r2SCAN with HSE06 band edges run on MoFe2P12 (space group Pbcn), O on P's site, site 8d at 0.09 0.44 0.36 finished: number of unpaired electrons (q = +1) = 0.00, number of unpaired electrons (q = 0) = 1
r2SCAN+rVV10 run on CaGe2P2 (space group R-3m), two-dimensional (2D) nanosheet, 1 layer finished: cleaving energy = 0.73 J/m2
mBEEF run on YScSn (space group P4/nmm) finished: heat of formation = -0.75 eV atom⁻¹
r2SCAN shifted to the HSE06 gap run on PbHg2ZnF8 (space group P2/m) finished: n∞ = 1.75, electronic dielectric constant = 3.07, n(589 nm) = 1.79, birefringence in the long-wavelength limit = 0.040, birefringence at 589 nm = 0.044, Abbe value = 29
r²SCAN run on tetragonal Mn2B (space group I4/mcm) finished: shear modulus = 175 GPa, elastic modulus = 413 GPa
r²SCAN run on Hf3MnAl3Si2 (space group P-62m) finished: plasma energy = 1.93 eV, vF,rms = 2.56 ×10⁵ m/s, bulk resistivity × electron mean free path = 36.8 ×10⁻¹⁶ Ω m², minimum plasma energy ħω_p = 1.78 eV, largest principal plasma frequency = 2.19 eV, ρ0λ along the best axis = 26.5 ×10⁻¹⁶ Ω m²
LDA run on In2Ti4N3 (space group R-3m) finished: shear modulus = 97 GPa, elastic modulus = 247 GPa
r²SCAN run on Ta4W3Mo4 (space group C2/m) finished: lightness (L*) = 80, a* coordinate in CIELAB color space = 1, b* (CIELAB color) = 1, chroma in the CIE L*a*b* colour space = 2
MACE-MPA-0 (machine-learned potential) run on CeYAg4In2 (space group P4/mmm) finished: c44 = 33.66 GPa, VRH Poisson's ratio = 0.334, longitudinal acoustic velocity (polycrystalline average) = 3.481 km s⁻¹, aggregate shear-wave velocity VS = 1.736 km s⁻¹, θD from the mean sound velocity = 205.9 K
r2SCAN shifted to the HSE06 gap run on Bi10O12(SeO4)3 (space group C2) finished: photon energy at which the direct absorption coefficient reaches 1 μm⁻¹ = 4.20 eV, computed absorption onset relative to the band gap = 0.29 eV, photon energy at which the direct absorption coefficient reaches 10 μm⁻¹ = 4.75 eV, absorption coefficient at 589 nm from direct transitions = 0.00 per μm, η_max of an ideal 0.5 μm thick solar cell (direct transitions only) = 0.0 %
r²SCAN run on Zr5Al3C (space group P6_3/mcm), (0001) facet, Zr3Al3-terminated, with Zr2C beneath and, on the other side, Zr2C-terminated, with Zr3Al3 beneath finished: γ_avg = 1.98 J/m2, mean surface stress (fxx + fyy)/2 (tension positive) = 0.2 N/m
r2SCAN with HSE06 band edges run on Ca3AlN3 (space group P2_1/c), Al-on-N antisite defect, site 4e at 0.34 0.07 0.68 finished: ZPL energy for electron capture by the +4 charge state = 2.08 eV, Franck–Condon shift for electron capture at charge +4 = 0.62 eV, average phonon energy for electron capture in charge state +4 = 55 meV, lower bound on the electron–phonon coupling strength (Huang–Rhys S) for electron capture at defect charge +4 = 11.4, classical energy barrier to non-radiative electron capture by the defect in charge state +4 = 0.84 eV, emission peak energy for radiative electron capture in charge state +4 = 1.45 eV
HSE06 run on perovskite LaLuO3 (remark: without LO-TO splitting) finished: highest-frequency Γ mode without LO–TO splitting = 632 cm^-1
HSE06 run on Hf2Fe2Si2C (space group C2/m) finished: computed band gap = 0.00 eV
r2SCAN with HSE06 band edges run on Ba2ZnSi2O7 (space group C2/c), Si-on-Zn antisite defect (remark: further charges may be stable) finished: (2+/0) level relative to the valence band maximum = 4.68 eV, (2+/0) level's depth below the conduction band minimum = 1.24 eV
r²SCAN run on TlCoO2 (space group Cmc2_1), (110) facet finished: surface formation energy = 0.35 J/m2